Simulation summary

According to r2SCAN+rVV10 and r2SCAN, orthorhombic AlSe<sub>3</sub>Y (Ama2, #40) has a strongest infrared line wavenumber of 395 cm⁻¹, an infrared intensity I<sub>IR</sub> of the strongest IR-active phonon of 380 km/mol, an infrared intensity sum of 1602 km/mol and a maximum polar-mode LO frequency ω<sub>LO</sub> of 429 cm⁻¹.
According to DFT (r2SCAN), Mg2GaSbN4 (Pmn21) has a strongest infrared line wavenumber of 515 cm⁻¹, an infrared intensity I<sub>IR</sub> of the strongest IR-active phonon of 1250 km/mol, an infrared intensity sum of 6770 km/mol and a maximum polar-mode LO frequency ω<sub>LO</sub> of 762 cm⁻¹.
At the r2SCAN+U and HSE06 level, monoclinic MgO<sub>4</sub>V<sub>2</sub> (C2/c, #15) shows a strongest infrared line wavenumber of 406 cm⁻¹, an infrared intensity I<sub>IR</sub> of the strongest IR-active phonon of 1063 km/mol, an infrared intensity sum of 6653 km/mol and a maximum polar-mode LO frequency ω<sub>LO</sub> of 765 cm⁻¹.
According to r2SCAN+rVV10 and r2SCAN, rhombohedral Ba<sub>3</sub>InS<sub>6</sub>Sm (R-3c, #167) has a strongest infrared line wavenumber of 178 cm⁻¹, an infrared intensity I<sub>IR</sub> of the strongest IR-active phonon of 1594 km/mol, an infrared intensity sum of 4715 km/mol and a maximum polar-mode LO frequency ω<sub>LO</sub> of 305 cm⁻¹.
At the r2SCAN+U and HSE06 level, Ca2CoWO6 (P21/c) shows a strongest infrared line wavenumber of 581 cm⁻¹, an infrared intensity I<sub>IR</sub> of the strongest IR-active phonon of 1225 km/mol, an infrared intensity sum of 10626 km/mol and a maximum polar-mode LO frequency ω<sub>LO</sub> of 764 cm⁻¹.